Calculated properties

CrSe₂ (P3̄m1) / r2SCAN+rVV10 / field gradient Vzz (Cr): -1.03 ×10²¹ V/m² / field gradient's asymmetry (Cr): 0.00 / quadrupole coupling size (Cr): 3.74 MHz / highest NQR line (Cr): 1.87 MHz / field gradient Vzz (Se): -3.29 ×10²¹ V/m² / field gradient's asymmetry (Se): 0.00
C₁₂H₁₀Br₂FeN₂O₆ (P2₁/c) / r2SCAN+rVV10 / field gradient Vzz (N): -7.29 ×10²¹ V/m² / field gradient's asymmetry (N): 0.15 / quadrupole coupling size (N): 3.60 MHz / highest NQR line (N): 2.84 MHz / field gradient Vzz (Fe): 17.4 ×10²¹ V/m² / field gradient's asymmetry (Fe): 0.58
Sr6AgZn (I4/mmm) / r2SCAN meta-GGA / field gradient Vzz (Ag): 1.38 ×10²¹ V/m² / field gradient's asymmetry (Ag): 0.00 / field gradient Vzz (Zn): 0.35 ×10²¹ V/m² / field gradient's asymmetry (Zn): 0.00 / quadrupole coupling size (Zn): 1.03 MHz / highest NQR line (Zn): 0.310 MHz
C₂Fe₂Y (Fddd) / r2SCAN meta-GGA / field gradient Vzz (Y): -6.46 ×10²¹ V/m² / field gradient's asymmetry (Y): 0.17 / field gradient Vzz (Fe): 2.93 ×10²¹ V/m² / field gradient's asymmetry (Fe): 0.09 / field gradient Vzz (C): -1.63 ×10²¹ V/m² / field gradient's asymmetry (C): 0.92
PS₄SrTl (Pnma) / r2SCAN+rVV10 / field gradient Vzz (Tl): 5.19 ×10²¹ V/m² / field gradient's asymmetry (Tl): 0.74 / field gradient Vzz (Sr): -3.16 ×10²¹ V/m² / field gradient's asymmetry (Sr): 0.64 / quadrupole coupling size (Sr): 23.3 MHz / highest NQR line (Sr): 3.75 MHz
CaAgBiSe3 (P21/m) / r2SCAN+rVV10 / field gradient Vzz (Bi): -12.1 ×10²¹ V/m² / field gradient's asymmetry (Bi): 0.29 / quadrupole coupling size (Bi): 124 MHz / highest NQR line (Bi): 20.5 MHz
BiMg₃Pd (P2₁/m) / r2SCAN meta-GGA / field gradient Vzz (Pd): -2.70 ×10²¹ V/m² / field gradient's asymmetry (Pd): 0.48 / quadrupole coupling size (Pd): 43.1 MHz / highest NQR line (Pd): 12.4 MHz / field gradient Vzz (Bi): 40.3 ×10²¹ V/m² / field gradient's asymmetry (Bi): 0.50
ErKO₈Se₂ (P3̄) / r2SCAN meta-GGA / field gradient Vzz (Se): -7.23 ×10²¹ V/m² / field gradient's asymmetry (Se): 0.00